Within r2SCAN meta-GGA, the F-vacancy pair (F_O–V_Si) in alpha-quartz silicon(IV) oxide is found to have an association energy ((F_O-V_Si)¹⁺ from F_O¹⁺ + V_Si⁰, > 0 is attractive) of 3.04 eV and an association energy ((F_O-V_Si)⁰ from F_O¹⁺ + V_Si¹⁻, > 0 is attractive) of 4.58 eV.
Within r2SCAN meta-GGA, the Zr-vacancy pair (Zr_La–V_O) in A-lanthanum sesquioxide is found to have an association energy ((Zr_La-V_O)³⁺ from Zr_La¹⁺ + V_O²⁺, > 0 is attractive) of 0.55 eV, an association energy ((Zr_La-V_O)²⁺ from Zr_La¹⁺ + V_O¹⁺, > 0 is attractive) of 0.33 eV and an association energy ((Zr_La-V_O)¹⁺ from Zr_La¹⁺ + V_O⁰, > 0 is attractive) of 0.30 eV.
Within HSE06 hybrid DFT, the Fe-Hf pair (Fe_Ga–Hf_Ga) in β-gallium sesquioxide is found to have an association energy (Fermi level at the host's own trapped hole's level, > 0 is attractive) of -0.35 eV, an association energy (Fermi level in the middle of the gap, > 0 is attractive) of 0.05 eV, an association energy (Fermi level at the conduction band minimum, > 0 is attractive) of 0.62 eV and an association energy (neutral defects, > 0 is attractive) of 1.01 eV.
Li on Zn's site next to a vacancy of Ga in InGaZnO4 (P2/m) (an ordered alloy) was studied in PBE0 (remark: Li_Zn–v_Ga(-3) can rearrange into a lower defect; Li_Zn–v_Ga can rearrange into a lower defect; v_Ga(-2) can rearrange into a lower defect; v_Ga can rearrange into a lower defect), where its association energy ((Li_Zn-V_Ga)³⁻ from Li_Zn¹⁻ + V_Ga²⁻, > 0 is attractive) equals -0.34 eV.
Within PBE0, the La-vacancy pair (La_Ca–V_F) in cubic calcium difluoride (CaF₂) (#225) (remark: the host may rearrange around La_Ca(-1)) is found to have an association energy ((La_Ca-V_F)²⁻ from La_Ca¹⁻ + V_F¹⁻, > 0 is attractive) of 0.03 eV.
A vacancy of Ge next to interstitial H in α-quartz GeO2 (P3121) was studied in HSE06 hybrid DFT (remark: v_Ge–H_i(-3) may not be converged; v_Ge–H_i can rearrange into a lower defect; v_Ge(-4) may not be converged; v_Ge can rearrange into a lower defect), where its association energy ((V_Ge-Hᵢ)³⁻ from V_Ge⁴⁻ + Hᵢ¹⁺, > 0 is attractive) equals 4.11 eV.
Within HSE06 hybrid DFT, the Sc-H pair (Sc_Si–Hᵢ) in 4H-carborundum (#186) is found to have an association energy ((Sc_Si-Hᵢ)⁰ from Sc_Si¹⁻ + Hᵢ¹⁺, > 0 is attractive) of 1.83 eV and an association energy ((Sc_Si-Hᵢ)²⁻ from Sc_Si¹⁻ + Hᵢ¹⁻, > 0 is attractive) of 0.15 eV.
Within HSE06 hybrid DFT, C on P's site next to S on P's site in zinc-blende InP (F-43m) is found to have an association energy (Fermi level at the valence band maximum, > 0 is attractive) of 0.31 eV, an association energy (Fermi level in the middle of the gap, > 0 is attractive) of 0.31 eV, an association energy (Fermi level at the conduction band minimum, > 0 is attractive) of 0.31 eV and an association energy (neutral defects, > 0 is attractive) of 1.66 eV.
Cl on S's site next to a vacancy of S in 2H-WS2 (P63/mmc) was studied in r2SCAN meta-GGA, where its association energy ((Cl_S-V_S)¹⁺ from Cl_S¹⁺ + V_S⁰, > 0 is attractive) equals 0.06 eV, its association energy ((Cl_S-V_S)⁰ from Cl_S¹⁺ + V_S¹⁻, > 0 is attractive) equals 0.62 eV and its association energy ((Cl_S-V_S)¹⁻ from Cl_S⁰ + V_S¹⁻, > 0 is attractive) equals 0.54 eV.
The Ca-vacancy pair (Ca_Ga–V_N) in gallium mononitride (GaN) was studied in HSE06 hybrid DFT, where its association energy (Fermi level at the valence band maximum, > 0 is attractive) equals 1.80 eV, its association energy (Fermi level in the middle of the gap, > 0 is attractive) equals 1.38 eV, its association energy (Fermi level at the conduction band minimum, > 0 is attractive) equals 1.27 eV and its association energy (neutral defects, > 0 is attractive) equals 3.98 eV.
Within HSE06 hybrid DFT, the B-P pair (B_Ge–P_Si) in zinc-blende SiGe (chemically ordered alloy) (remark: P_Si(+1) can rearrange into a lower defect) is found to have an association energy ((B_Ge-P_Si)⁰ from B_Ge¹⁻ + P_Si¹⁺, > 0 is attractive) of 0.23 eV.
Within HSE06 hybrid DFT, Ga on Sn's site next to a vacancy of O in rutile SnO2 (P42/mnm) is found to have an association energy ((Ga_Sn-V_O)²⁺ from Ga_Sn⁰ + V_O²⁺, > 0 is attractive) of 0.90 eV and an association energy ((Ga_Sn-V_O)¹⁺ from Ga_Sn¹⁻ + V_O²⁺, > 0 is attractive) of 1.49 eV.